First-principles data

Compound, Symmetry, Functional, Result
In2AlSbSe6, C2/c, r2SCAN+rVV10 shifted to the HSE06 gap, long-wavelength refractive index 2.70; optical dielectric constant 7.30; n(589 nm) 3.12; long-wavelength Δn 0.253; Δn at 589 nm 0.457; optical absorption edge at 1 μm⁻¹ (direct transitions only) 2.21 eV
triclinic C14H16, P-1, r2SCAN+rVV10 shifted to the HSE06 gap, long-wavelength refractive index 1.70; optical dielectric constant 2.91; n(589 nm) 1.73; long-wavelength Δn 0.131; Δn at 589 nm 0.150; Abbe value 42
monoclinic K3CuNi2F9, C2/m, r2SCAN+U shifted to the HSE06 gap, long-wavelength refractive index 1.49; optical dielectric constant 2.23; n(589 nm) 1.50; long-wavelength Δn 0.034; Δn at 589 nm 0.038; Abbe value 65
orthorhombic TlMnAlF6, Imma, r2SCAN+U shifted to the HSE06 gap, long-wavelength refractive index 1.56; optical dielectric constant 2.43; n(589 nm) 1.58; long-wavelength Δn 0.010; Δn at 589 nm 0.012; Abbe value 48
orthorhombic Ca2PbSe3, Immm, r2SCAN shifted to the HSE06 gap + SOC, long-wavelength refractive index 2.82; optical dielectric constant 7.97; n(589 nm) 4.00; long-wavelength Δn 0.421; Δn at 589 nm 2.467; optical absorption edge at 1 μm⁻¹ (direct transitions only) 1.98 eV
orthorhombic Y3OsO7, C2221, r2SCAN shifted to the HSE06 gap, long-wavelength refractive index 2.16; optical dielectric constant 4.66; n(589 nm) 2.27; long-wavelength Δn 0.017; Δn at 589 nm 0.050; optical absorption edge at 1 μm⁻¹ (direct transitions only) 2.60 eV
monoclinic Li3PaSn2Te6, C2/m, r2SCAN+rVV10 shifted to the HSE06 gap, long-wavelength refractive index 3.38; optical dielectric constant 11.4; n(589 nm) 3.84; long-wavelength Δn 0.396; Δn at 589 nm 0.663; optical absorption edge at 1 μm⁻¹ (direct transitions only) 1.50 eV
Ruddlesden–Popper SrDy2Al2O7, -, r2SCAN shifted to the HSE06 gap, long-wavelength refractive index 1.90; optical dielectric constant 3.63; n(589 nm) 1.93; long-wavelength Δn 0.026; Δn at 589 nm 0.025; Abbe value 56